DFT results

Crystal, Symmetry, Theory, Result
Ca2AgGa, P4/mmm, DFT-r2SCAN, volume of the unit cell (4 atoms) 98.44 Å³
half-Heusler ZrPtSn, -, DFT-r2SCAN, volume of the unit cell 259.4 Å³; number of formula units Z 4; volume per atom 21.62 Å³